1. alpha-Ta2C: LAK volume of the unit cell (Z = 1) 42.24 Å³, volume per atom 14.08 Å³
2. BaHgBO3 (C2/m): r²SCAN+rVV10 unit cell volume (24 atoms) 422.2 Å³, volume per atom 17.59 Å³
3. YZr2Rh (P4mm): MS-PBEl unit cell volume 89.57 Å³, number of formula units Z 1
4. Li2SeBr6 (P-31m): r²SCAN+rVV10 conventional cell volume (Z = 1) 235.2 Å³
5. NbFeB (P-62m): r²SCAN cell volume V (Z = 3) 100.1 Å³
6. Cu2GaBSe4 (I-4): GGA-PBEsol unit-cell volume (Z = 2) 302.9 Å³
7. LiPd2Zn (Fm-3m): GGA-PBE unit cell volume (Z = 4) 220.8 Å³
8. Hf2GaAl3 (R-3m): BEEF-vdW cell volume (hexagonal axes) 308.8 Å³, number of atoms in the cell 18
9. Sn3HfZr2O9 (Cmmm): GGA-PBEsol unit cell volume 420.0 Å³, number of atoms in the cell 30
10. ScHf2N3 (P-3m1): HSE volume of the unit cell 68.71 Å³, number of atoms in the cell 6
11. CeCoAl4 (Pmma): r²SCAN cell volume (Z = 2) 210.1 Å³
12. Cu6TeS2Se3 (P3m1): GGA-PBEsol unit-cell volume 225.9 Å³, number of atoms in the cell 12
13. hexagonal Na3P: SCAN volume of the conventional unit cell (Z = 2) 181.8 Å³, volume per atom 22.72 Å³
14. TaMnFe (Imma): r²SCAN unit cell volume 163.0 Å³, number of atoms in the cell 12
15. MgAl5 (P2/m): GGA-PBE unit cell volume 104.5 Å³, number of formula units Z 1
16. YRe2Ga2C (P4/mmm): vdW-DF-cx unit cell volume (Z = 1) 94.25 Å³, volume per atom 15.71 Å³
17. rocksalt SrS (Fm-3m): GGA-PBE unit cell volume (8 atoms) 222.8 Å³
18. GaAlN2 (P3m1): r²SCAN cell volume 44.32 Å³, number of atoms in the cell 4
19. C3H2CuN7 (P21/c): r²SCAN+rVV10 cell volume V (Z = 4) 512.2 Å³, volume per atom 9.850 Å³
20. BaHgO2 (R-3m): GGA-PBEsol cell volume V (hexagonal axes, 12 atoms) 282.4 Å³, volume per atom 23.53 Å³
21. SrCO3 (R3m): MS0 cell volume V (hexagonal axes) 197.0 Å³, number of formula units Z 3, volume per atom 13.13 Å³
22. OsBeGe (I4mm): r²SCAN unit cell volume 72.72 Å³, number of atoms in the cell 6
23. Nb2AuC (Cmcm): r²SCAN conventional cell volume (Z = 4) 239.7 Å³
24. Cs2AgFeF6 (Fm-3m): r²SCAN+U volume of the unit cell 691.6 Å³, number of formula units Z 4, volume per atom 17.29 Å³